| formula | space group | functional | result |
|---|---|---|---|
| Ge4S3Se | P-1 | r2SCAN+rVV10 | electron mass (normal to the ab plane) 0.17 m_e; electron mass (at 35° from b) 0.66 m_e; electron mass (at 37° from the normal to the bc plane) 0.91 m_e |
| KAu(SO4)2 | C2/c | r²SCAN | electron mass (along c) 2.4 m_e; electron mass (normal to the bc plane) 32 m_e |
| MgCd2(PO4)2 | P-1 | r²SCAN | electron mass (at 14° from c) 0.40 m_e; electron mass (at 24° from [11−1]) 0.45 m_e; electron mass (at 13° from the normal to the bc plane) 0.49 m_e |
| Ca2F6Hg | Immm | r²SCAN | electron mass (along a) 0.66 m_e; electron mass (along b) 0.69 m_e; electron mass (along c) 0.89 m_e |
| At2Lu2Si | R-3m | r2SCAN+rVV10 | electron mass (in the ab plane) 0.22 m_e; electron mass (along c) 5.3 m_e |
| CoCu2HoO7Ra2 | Pmmm | r2SCAN+U | electron mass (along b) 0.26 m_e; electron mass (along a) 1.9 m_e; electron mass (along c) 9.0 m_e |
| C6H17GeN3S3 | P-1 | r2SCAN+rVV10 | electron mass (at 18° from b) 2.7 m_e; electron mass (at 24° from the normal to the bc plane) 4.5 m_e; electron mass (at 20° from [101]) 8.8 m_e |
| Cs3Te6TmY2 | C2/m | r2SCAN+rVV10 | electron mass (along b) 0.41 m_e; electron mass (along a) 0.42 m_e; electron mass (normal to the ab plane) 0.60 m_e |